Calculated properties

## ZrNiSi2 [#63]
r2SCAN, harmonic results
high-to-low edge ratio of the lowest-lying vibrational band gap at the r2SCAN level (1 if no gap opens): 1.15
DFT-r2SCAN zero point energy: 48.5 meV per atom
entropy of lattice vibrations at 298 K at the r2SCAN level: 95.6 J/(mol K)

## Dy2O2S [P-3m1]
DFT (r2SCAN) results
molar heat capacity at constant volume at 50 K: 20.5 J/(mol K)
molar heat capacity at constant volume at 100 K: 52.0 J/(mol K)
molar heat capacity at constant volume at 200 K: 89.0 J/(mol K)
molar heat capacity at constant volume at 298 K: 105.5 J/(mol K)
molar heat capacity at constant volume at 600 K: 119.0 J/(mol K)
molar heat capacity at constant volume at 1000 K: 122.5 J/(mol K)